double perovskite barium magnesium tungstate, vacant W site / r²SCAN with HSE06 band edges / transition level above valence band (-5/-6): 2.91 eV / transition level below conduction band (-5/-6): 1.41 eV
Ca2PtZn (P2_1/m, No. 11) / r²SCAN / elastic constant (C46): 0.4 GPa
Cu3NbSe2S2 (Cmm2, No. 35) / r²SCAN / distance to the next valence band: 0.00 eV
charge-ordered BaYCo2O5 / r²SCAN / magnetic moment: 0.00 μB/atom
Si3Ge(112) [P-4m2] [diamond structure (110)] on top of CeO2(110) [Fm-3m] / r²SCAN+rVV10 with HSE06 band edges / valence offset (film less substrate): 2.41 eV / conduction offset (film less substrate): -0.24 eV
Ca2VO4 (P2_1/c, No. 14) / r²SCAN+U / Neel temperature: 4.6 K / mean field temperature: 16 K / Curie Weiss temperature: -11 K / magnon bandwidth: 7.4 meV / fastest magnon speed: 2.9 km/s / slowest magnon speed: 0.89 km/s
InF (indium monofluoride) (Pbcm, No. 57), (101) facet / r²SCAN+rVV10 / surface energy: 0.31 J/m2
BeMg3S4 (Cm) / r²SCAN / static dielectric constant: 7.1
Mn5Co2Ni5 (C2/m, No. 12) / PET-OMat-S (machine-learned potential) / shear modulus (Hill average): 85.21 GPa / Young's modulus (Hill average): 217.8 GPa / Poisson's ratio (Hill average): 0.278 / longitudinal speed of sound in a polycrystal: 5.729 km/s / transverse speed of sound in a polycrystal: 3.177 km/s / elastic Debye temperature: 470.3 K
IrSi(101) [Pnma] with a Ru5Si3(100) [Pbam] overlayer / r²SCAN+rVV10 / work of separation: 4.16 J/m² / shortest distance across: 2.27 Å / contact potential: -0.473 eV
Ag2Mn2AlS6 (C2/m, No. 12), at 300 K / r²SCAN (remark: metallic, and in good metals electrons carry most of the heat; the lattice part leaves out scattering by electrons, so may be too high) / lattice thermal conductivity within one 100 nm grain (a): 1.4 W/(m K) / lattice thermal conductivity within one 100 nm grain (b): 1.6 W/(m K) / lattice thermal conductivity within one 100 nm grain (c): 0.62 W/(m K)
HfZr5Si4 (P4/m, No. 83), (100) facet / r²SCAN / work function: 3.59 eV